Formula & Space group & System & experiment & Method & Remark & Result \\
\hline
Zr₄Nb₅MoAl₂ & Amm2 & - & - & r2SCAN meta-GGA & - & theoretical density 7.03 g cm⁻³; energy above the convex hull of competing phases 52 meV/atom; atomization energy per atom 5.82 eV per atom; D(EF) 1.25 per eV per atom \\
Mg₃Pt₅ & Cmmm & - & - & r2SCAN meta-GGA & - & theoretical density 14.11 g cm⁻³; energy above the convex hull of competing phases 0 meV/atom; D(EF) 0.48 per eV per atom \\
Ni₅PtAl₄ & R-3m & no spin & - & r2SCAN meta-GGA & - & formation energy per atom -0.61 eV per atom \\
lanthanum oxytelluride & I4/mmm & - & - & r2SCAN meta-GGA & - & electronic dielectric constant 6.17; min. optical phonon freq. (Γ point) 72 1/cm; frequency of the highest optical mode at the Γ point (LO–TO splitting included) 522 1/cm \\
antimony sulfobromide & P2₁/m & gap: own, wavelength: 589, thickness: 500 & - & r2SCAN+D4 with independent particles and r2SCAN+D4's gap, where absorption reaches 1 per μm & by direct transitions alone, 0.51 eV above the indirect gap & optical absorption edge taken at α = 1 μm⁻¹ 2.26 eV \\
HfVNbN3 & I4mm & - & - & MACE-MPA-0 (machine-learned potential) & not the ground state & formation energy per atom -1.29 eV per atom \\
KCoO2 & I-42d & double counting: following, kelvin: 600 & - & PBEsol+DMFT at 600 K & - & proportion of states on the magnetic ions at the poorer edge of the DMFT band gap, defined as 0 if the gap is absent or set by a broad band 84 % \\
Li₂RhAs & P4/nmm & - & - & r2SCAN meta-GGA & the magnetic order is undecided & maximum local moment m_max 0.44 μB; saturation magnetic polarisation Js 0.00 T; abs(P(EF)) 0.0 %; energy gain of the FM state over the most stable alternative spin configuration -4 meV per magnetic atom \\
LiMgAs & F-43m & - & - & r2SCAN meta-GGA & - & magnetization M 0.00 Bohr magnetons per atom \\
boron nitride & P6₃/mmc & - & - & PET-OMAD-S (machine-learned potential) & - & relative energy vs. the sphalerite-type polymorph 1701 meV/atom \\
KNa₃S₄ & P-3m1 & temperature: 300 & - & Boltzmann equation in PET-MAD (on a structure that the potential relaxed and DFT didn't) & - & phonon MFP at 50% of cumulative κL at 300 K from the Boltzmann transport equation with an MLIP 7.1 nm \\
(100) t-zirconium oxide surface & - & 7.2 Å film & ZrO2 (phase not stated): surface electron affinity 2.5 eV & r2SCAN meta-GGA & - & surface electron affinity 2.17 eV \\